DFT (r2SCAN) predicts that CaGe3Rh [I4mm] has a 3d-projected local density of states at the Fermi level per eV per calcium atom of 0.20, a 4d-projected local density of states at the Fermi level per eV per rhodium atom of 0.36, a 4s-projected local density of states at the Fermi level per eV per germanium atom of 0.051 and a 4p-projected local density of states at the Fermi level per eV per germanium atom of 0.27.
DFT (r2SCAN) predicts that Fe5W [F-43m] has a 5d-projected local density of states at the Fermi level per eV per tungsten atom of 0.96 and a 3d-projected local density of states at the Fermi level per eV per iron atom of 0.83.
DFT (r2SCAN) gives BiCrPd6 [P4/mmm] a 3d-projected local density of states at the Fermi level per eV per chromium atom of 1.77, a 4d-projected local density of states at the Fermi level per eV per palladium atom of 0.57, a 6s-projected local density of states at the Fermi level per eV per bismuth atom of 0.074 and a 6p-projected local density of states at the Fermi level per eV per bismuth atom of 0.38.
DFT (r2SCAN) gives Sc2Ni12As7 [P-6] a 3d-projected local density of states at the Fermi level per eV per scandium atom of 0.68, a 3d-projected local density of states at the Fermi level per eV per nickel atom of 0.65, a 4s-projected local density of states at the Fermi level per eV per arsenic atom of 0.026 and a 4p-projected local density of states at the Fermi level per eV per arsenic atom of 0.32.